1. Cl1 Co2 K2 Sb2 (space group I4/mmm, #139): r²SCAN unit cell volume 344.8 Å³, number of formula units Z 2
2. TaNiCu2 (space group Pmmn): SevenNet-l3i5 (machine-learned potential) unit cell volume (Z = 2) 104.0 Å³
3. In1 Sb1 Te3 (space group Cc, #9): PBE conventional cell volume (20 atoms) 769.9 Å³, volume per atom 38.49 Å³
4. Fe2 Ge2 Np1 (space group C2/m, #12): r²SCAN unit cell volume 172.3 Å³, number of atoms in the cell 10
5. Hf1 Li2 O6 W1 (space group R3, #146): HSE06 unit cell volume (hexagonal axes, 30 atoms) 318.6 Å³
6. Mg5 Sr1 (space group P6/mmm, #191): rev-vdW-DF2 cell volume V 169.5 Å³, number of atoms in the cell 6, volume per atom 28.26 Å³
7. Ga2 S2 Se1 Te1 Zn1 (space group P1, #1): PBEsol+U unit cell volume 163.2 Å³, number of formula units Z 1, volume per atom 23.31 Å³
8. glaserite-type K3Na(SeO4)2 (space group P-3m1): r²SCAN unit cell volume (14 atoms) 220.9 Å³, volume per atom 15.78 Å³
9. Au2 Cl3 Cu1 (space group P-3m1, #164): PET-OMat-S (machine-learned potential) volume of the unit cell 117.9 Å³, number of formula units Z 1
10. C1 Pb2 (space group Imma, #74): PBEsol volume of the conventional unit cell 287.6 Å³, number of atoms in the cell 12, volume per atom 23.96 Å³
11. S1 Se1 Zn2 (space group P3m1, #156): PBE unit cell volume 261.7 Å³, number of formula units Z 3
12. Nb1 Zn2 (space group Fd-3m, #227): r²SCAN volume of the conventional unit cell 353.4 Å³, number of atoms in the cell 24, volume per atom 14.72 Å³